When Y5Sc (P-62m) is calculated with r²SCAN, the hull distance is 20 meV atom⁻¹, the E$_{coh}$ is 4.09 eV atom⁻¹, the total DOS at the Fermi energy is 0.76 per eV per atom, the unrenormalized Sommerfeld coefficient γ$_0$ is 10.80 mJ/(mol K²) and the volumetric mass density is 4.21 g cm⁻³. We ran r²SCAN on Ti$_3$Si (P4$_2$/n) and found that its hull distance is 8 meV atom⁻¹, its E$_{coh}$ is 5.21 eV atom⁻¹, its total DOS at the Fermi energy is 0.69 per eV per atom, its unrenormalized Sommerfeld coefficient γ$_0$ is 6.56 mJ/(mol K²) and its volumetric mass density is 4.35 g cm⁻³. We ran r²SCAN on ordered Ba$_{0.5}$Sr$_{0.5}$CuGe (P$\bar{3}$m1) and found that its hull distance is 46 meV atom⁻¹, its E$_{coh}$ is 3.66 eV atom⁻¹, its total DOS at the Fermi energy is 0.83 per eV per atom, its unrenormalized Sommerfeld coefficient γ$_0$ is 5.91 mJ/(mol K²) and its volumetric mass density is 5.59 g cm⁻³. When BaCaMg2Pd (P4/mmm) is calculated with r²SCAN, the hull distance is 79 meV atom⁻¹, the E$_{coh}$ is 2.64 eV atom⁻¹, the total DOS at the Fermi energy is 0.59 per eV per atom, the unrenormalized Sommerfeld coefficient γ$_0$ is 7.00 mJ/(mol K²) and the volumetric mass density is 3.59 g cm⁻³. We ran r2SCAN+rVV10 on CaSnSb (Cmcm) and found that its hull distance is 109 meV atom⁻¹, its E$_{coh}$ is 3.44 eV atom⁻¹, its total DOS at the Fermi energy is 0.43 per eV per atom, its unrenormalized Sommerfeld coefficient γ$_0$ is 3.03 mJ/(mol K²), its volumetric mass density is 5.66 g cm⁻³ and its ΔH$_f$ (incl. SOC) is -0.619 eV atom⁻¹. We ran r²SCAN on Rh$_2$CuSi (P4/mmm) and found that its hull distance is 43 meV atom⁻¹, its E$_{coh}$ is 5.39 eV atom⁻¹, its total DOS at the Fermi energy is 0.37 per eV per atom, its unrenormalized Sommerfeld coefficient γ$_0$ is 3.52 mJ/(mol K²) and its volumetric mass density is 9.80 g cm⁻³. When Ba2Ca2Rh (C2/m) is calculated with r2SCAN+rVV10, the hull distance is 44 meV atom⁻¹, the E$_{coh}$ is 3.11 eV atom⁻¹, the total DOS at the Fermi energy is 0.66 per eV per atom, the unrenormalized Sommerfeld coefficient γ$_0$ is 7.80 mJ/(mol K²) and the volumetric mass density is 3.60 g cm⁻³. As measured, Mo4O11 (η, P21/c) has a Sommerfeld coefficient of 3 mJ/(mol K²) (low-temperature specific heat). We ran r²SCAN on orthorhombic Mo$_4$O$_{11}$ (Pnma) and found that its hull distance is 0.0 meV atom⁻¹, its E$_{coh}$ is 5.69 eV atom⁻¹, its total DOS at the Fermi energy is 0.11 per eV per atom, its unrenormalized Sommerfeld coefficient γ$_0$ is 4.1 mJ/(mol K²) and its volumetric mass density is 4.07 g cm⁻³.